Computed values

Calculations on Tb2Pd2Sn (P4/mbm) with r²SCAN yield a dip position in the reflection spectrum of 530 nm and a R_min at the reflectivity dip of 46 %.
With r²SCAN, we obtain for Y₃Mg₃Ir₂Ag (No. 189) a dip position in the reflection spectrum of 610 nm and a R_min at the reflectivity dip of 56 %.
With r²SCAN, we obtain for HfSnAs₂ (No. 187) a dip position in the reflection spectrum of 580 nm and a R_min at the reflectivity dip of 49 %.
With r²SCAN, we obtain for In (Cmce) a dip position in the reflection spectrum of 720 nm and a R_min at the reflectivity dip of 64 %.
Calculations on Ca₂Pd₃CuAs₄ (No. 115) with r²SCAN yield a dip position in the reflection spectrum of 480 nm and a R_min at the reflectivity dip of 24 %.
With r²SCAN, we obtain for Y₃GaSi₃ (No. 44) a dip position in the reflection spectrum of 410 nm and a R_min at the reflectivity dip of 41 %.
Calculations on NaMo6Se8 (R-3) with r²SCAN yield a dip position in the reflection spectrum of 460 nm and a R_min at the reflectivity dip of 36 %.
Calculations on Ni₂AgSi₄ (No. 166) with r²SCAN yield a dip position in the reflection spectrum of 690 nm and a R_min at the reflectivity dip of 44 %.
Calculations on Ba₂PtAuAs₂ (No. 187) with r²SCAN+rVV10 yield a dip position in the reflection spectrum of 390 nm and a R_min at the reflectivity dip of 28 %.
With r²SCAN, we obtain for WSi (No. 198) a dip position in the reflection spectrum of 580 nm and a R_min at the reflectivity dip of 35 %.
With r²SCAN+rVV10, we obtain for BaAgBi₃ (No. 31) a dip position in the reflection spectrum of 400 nm and a R_min at the reflectivity dip of 47 %.
Calculations on LaPdPt₄ (No. 216) with r²SCAN yield a dip position in the reflection spectrum of 660 nm and a R_min at the reflectivity dip of 57 %.
With r²SCAN, we obtain for Ti₃Co₂Au (No. 123) a dip position in the reflection spectrum of 540 nm and a R_min at the reflectivity dip of 43 %.
Calculations on Nb2Rh9Pd (P4/mmm) with r²SCAN yield a dip position in the reflection spectrum of 450 nm and a R_min at the reflectivity dip of 65 %.
With r²SCAN, we obtain for Rb₃Au₇ (No. 65) a dip position in the reflection spectrum of 720 nm and a R_min at the reflectivity dip of 30 %.
Calculations on K₃Os₂P₃ (No. 11) with r²SCAN yield a dip position in the reflection spectrum of 520 nm and a R_min at the reflectivity dip of 25 %.